Computed values

Compound & Space group & Theory & Remark & Result \\
\hline
elpasolite-type N2H8NaFeF6 & - & r2SCAN+U & has imaginary modes & largest imaginary phonon frequency -331 cm⁻¹; maximum phonon frequency 3525 cm⁻¹; highest zone-centre LO frequency 3525 cm⁻¹ \\
Bi3SbSe3 & P21/m, monoclinic & r2SCAN+rVV10 & has imaginary modes & largest imaginary phonon frequency -20 cm⁻¹; maximum phonon frequency 179 cm⁻¹ \\
antiperovskite Mg3AsN & Pm-3m & r2SCAN & has imaginary modes & largest imaginary phonon frequency -49 cm⁻¹; maximum phonon frequency 630 cm⁻¹; highest zone-centre LO frequency 629 cm⁻¹ \\
Sn3ZrF10 & Cmcm, orthorhombic & r2SCAN+rVV10 & has imaginary modes & largest imaginary phonon frequency -82 cm⁻¹; maximum phonon frequency 583 cm⁻¹; highest zone-centre LO frequency 583 cm⁻¹ \\
palladium(II) oxychloride & I41/amd, tetragonal & r2SCAN & has imaginary modes & largest imaginary phonon frequency -21 cm⁻¹; maximum phonon frequency 647 cm⁻¹; highest zone-centre LO frequency 647 cm⁻¹ \\
Ba2YNbO6 & Pn-3 & r2SCAN & has imaginary modes & largest imaginary phonon frequency -76 cm⁻¹; maximum phonon frequency 807 cm⁻¹ \\
Ruddlesden–Popper Ta2SrK2O7 & - & r2SCAN & has imaginary modes & largest imaginary phonon frequency -24 cm⁻¹; maximum phonon frequency 912 cm⁻¹; highest zone-centre LO frequency 821 cm⁻¹ \\
dhcp lanthanum & - & r2SCAN & has imaginary modes & largest imaginary phonon frequency -13 cm⁻¹; maximum phonon frequency 99 cm⁻¹ \\
AgCuSn2S4 & Fmm2 & r2SCAN & has imaginary modes & largest imaginary phonon frequency -178 cm⁻¹; maximum phonon frequency 315 cm⁻¹ \\
Ca2Sb2O2Se3 & C2/m & r2SCAN & has imaginary modes & largest imaginary phonon frequency -65 cm⁻¹; maximum phonon frequency 621 cm⁻¹; highest zone-centre LO frequency 617 cm⁻¹ \\
La3Ga5GeO14 & P321 & r2SCAN & has imaginary modes & largest imaginary phonon frequency -27 cm⁻¹; maximum phonon frequency 772 cm⁻¹ \\
lacunar spinel Ti4GaS8 & - & r2SCAN & has imaginary modes & largest imaginary phonon frequency -59 cm⁻¹; maximum phonon frequency 396 cm⁻¹ \\
selenium dioxide & Cc, monoclinic & r2SCAN+rVV10 & has imaginary modes & largest imaginary phonon frequency -33 cm⁻¹; maximum phonon frequency 974 cm⁻¹; highest zone-centre LO frequency 973 cm⁻¹ \\
barium hydrosulfide & P-3m1, trigonal & r2SCAN+rVV10 & has imaginary modes & largest imaginary phonon frequency -27 cm⁻¹; maximum phonon frequency 2675 cm⁻¹ \\
Ruddlesden–Popper Ti3Gd2Na2O10 & - & r2SCAN & has imaginary modes & largest imaginary phonon frequency -271 cm⁻¹; maximum phonon frequency 929 cm⁻¹; highest zone-centre LO frequency 903 cm⁻¹ \\
NiLa2O3F2 & Cccm, orthorhombic & r2SCAN+U & has imaginary modes & largest imaginary phonon frequency -45 cm⁻¹; maximum phonon frequency 583 cm⁻¹ \\
Pt3Ge & I4/mcm, tetragonal & r2SCAN & has imaginary modes & largest imaginary phonon frequency -44 cm⁻¹ \\
tetragonal calcium titanate & I4/mcm, tetragonal & r2SCAN & has imaginary modes & largest imaginary phonon frequency -106 cm⁻¹; maximum phonon frequency 843 cm⁻¹ \\
Ga2NiLa & Cmmm, orthorhombic & r2SCAN & has imaginary modes & largest imaginary phonon frequency -26 cm⁻¹; maximum phonon frequency 276 cm⁻¹ \\
MoV2Se2S4 & P3m1, trigonal & r2SCAN+rVV10 & has imaginary modes & largest imaginary phonon frequency -13 cm⁻¹ \\
BaLaCuSeS2 & Cmcm & r2SCAN+rVV10 & has imaginary modes & largest imaginary phonon frequency -30 cm⁻¹; maximum phonon frequency 283 cm⁻¹; highest zone-centre LO frequency 283 cm⁻¹ \\
Nb2MgO4 & Pbcm, orthorhombic & r2SCAN & has imaginary modes & largest imaginary phonon frequency -18 cm⁻¹; maximum phonon frequency 728 cm⁻¹ \\
FeTl2F5 & P4/mmm, tetragonal & r2SCAN+U & has imaginary modes & largest imaginary phonon frequency -46 cm⁻¹; maximum phonon frequency 565 cm⁻¹; highest zone-centre LO frequency 531 cm⁻¹ \\
Sr2TaN3 & Cmc21 & r2SCAN & has imaginary modes & largest imaginary phonon frequency -15 cm⁻¹; maximum phonon frequency 888 cm⁻¹; highest zone-centre LO frequency 887 cm⁻¹ \\